Simulation summary

[DFT (r2SCAN)] monoclinic lead zirconate titanate 50/50 [Cm] (remark: signs depend on the cell's orientation): electrons' part of the Pockels coefficient (r53) = 1.22 pm/V, electrons' part of the Pockels coefficient (r33) = -0.18 pm/V, electrons' part of the Pockels coefficient (r11) = 1.17 pm/V, electrons' part of the Pockels coefficient (r23) = -0.22 pm/V, electrons' part of the Pockels coefficient (r13) = -0.01 pm/V, electrons' part of the Pockels coefficient (r31) = 1.11 pm/V
[DFT (r2SCAN)] tetragonal AgCu2S4Ta [P-42m] (remark: signs depend on the cell's orientation): electrons' part of the Pockels coefficient (r63) = 0.55 pm/V, electrons' part of the Pockels coefficient (r41) = 0.61 pm/V
[DFT (r2SCAN)] rhombohedral GeIn2O6Zn [R3] (remark: signs depend on the cell's orientation): electrons' part of the Pockels coefficient (r13) = -0.24 pm/V, electrons' part of the Pockels coefficient (r33) = 0.33 pm/V, electrons' part of the Pockels coefficient (r51) = -0.26 pm/V, electrons' part of the Pockels coefficient (r11) = -0.33 pm/V, electrons' part of the Pockels coefficient (r22) = -0.12 pm/V, electrons' part of the Pockels coefficient (r41) = 0.00 pm/V
[DFT (r2SCAN)] triclinic Ag2S3SeSiSr [P1] (remark: signs depend on the cell's orientation): electrons' part of the Pockels coefficient (r22) = 0.54 pm/V, electrons' part of the Pockels coefficient (r11) = 0.78 pm/V, electrons' part of the Pockels coefficient (r53) = -0.14 pm/V, electrons' part of the Pockels coefficient (r32) = -0.29 pm/V, electrons' part of the Pockels coefficient (r43) = -0.28 pm/V, electrons' part of the Pockels coefficient (r21) = -0.03 pm/V